When NaCa2IO6 (P21/c) is calculated with r2SCAN meta-GGA, the hole mass (along b) is 14 m_e, the hole mass (at 17° from the normal to the ab plane) is 18 m_e and the hole mass (at 17° from a) is 22 m_e. We ran r2SCAN+rVV10 on P-3m1 PtSe2(0001) on P-3m1 BaMg2Bi2(0001) and found that its shortest distance across is 2.73 Å. We ran r2SCAN+rVV10 on Mg2CdZn2Te5 (100) (I-4m2) (Mg2CdZn2Te5-terminated, with Mg2CdZn2Te5 beneath, from the bulk band edges) and found that its surface ionization energy is 5.64 eV. We ran r2SCAN with HSE06 band edges on Ge-site vanadium in silver metagermanate (P2_12_12_1) (μi fixed by the host's decomposition phases) and found that its formation energy with Fermi level at valence band top (charge 0) is 1.05 eV. We ran r2SCAN+rVV10 on Hf3NbS8 (R-3m) and found that its exfoliation energy is 17.7 meV/Å², its exfoliation energy is 65 meV/atom, its exfoliation energy from a better stacking is 19.4 meV/Å² and its layer states at Fermi level is 0.18 per eV per atom. We ran G0W0@r2SCAN on Ti8C4N3 (C2/m) and found that its lifetime of electrons at 2 eV by G0W0 is 6.4 fs, its inelastic mean free path of electrons at 2 eV by G0W0 is 1.6 nm, its inelastic mean free path of electrons at 5 eV by G0W0 is 0.4 nm, its lifetime of holes at 2 eV by G0W0 is 10.3 fs and its inelastic mean free path of holes at 2 eV by G0W0 is 4.4 nm. We ran SCAN on ZnTl2SnAs4 (I-42m) (remark: doubtful: it includes the strain energy of another functional's geometry) and found that its formation energy is -0.05 eV per atom. We ran RPBE on the (110) surface of Co2GaAl (Fm-3m) and found that its adsorption energy of H by RPBE is -0.54 eV, its adsorption energy of CH3 by RPBE is 0.73 eV and its adsorption energy of H less that of CH3 by RPBE is -1.26 eV.